Simulation summary

formula	symmetry	theory	energy above the convex hull [meV/atom]	cohesive energy [eV/atom]	total density of states (TDOS) at E<sub>F</sub> [per eV per atom]	γ<sub>bare</sub> [mJ/(mol K²)]	theoretical density [g/cc]	formation energy with SOC [eV/atom]
AuNb<sub>2</sub>Ti<sub>5</sub>	I4/mmm, #139	r2SCAN	93	5.06	1.11	20.88	7.59	-0.117